First-principles data

DFT (r2SCAN) predicts that TiSn2O6 [P42/mnm] has an energy of the self-trapped electron level below the conduction band edge of 0.77 eV and a self-trapping energy E_ST for electrons of 0.16 eV.